Computed values

compound, symmetry, method, result
ScHfIrAg, F-43m, BLYP+SOC, volume of the conventional unit cell 307.5 Å³; number of formula units Z 4
La3WO7, P21/m, r²SCAN+U, cell volume (22 atoms) 326.9 Å³
TiP, P63/mmc, DFT (r2SCAN), cell volume (Z = 4) 123.8 Å³; volume per atom 15.47 Å³
AlPS4, P222, r²SCAN+rVV10, unit cell volume 302.6 Å³; number of formula units Z 2
CdS2O7, P-1, DFT (r2SCAN), cell volume 321.4 Å³; number of atoms in the cell 20
Ti2Zn, P-62m, DFT (LDA), unit cell volume (Z = 2) 90.42 Å³; volume per atom 15.07 Å³
CuNiAl, P3m1, DFT (r2SCAN), unit cell volume 73.68 Å³; number of atoms in the cell 6
AlB2N2P, P3m1, DFT-PBEsol, unit cell volume (6 atoms) 56.98 Å³